First-principles data

With the relaxation of a second structure type (r2SCAN), we obtain for ZrAuIn (F-43m) a DFT energy gap difference (ZrBeSi-type minus starting phase) of -0.60 eV and a volume difference of the ZrBeSi-type polymorph relative to the original structure of -10.6 %.